Calculated properties

[HSE12s] Ba4ZnCd in Cmmm: volume of the conventional unit cell = 564.1 Å³, number of atoms in the cell = 12, volume per atom = 47.01 Å³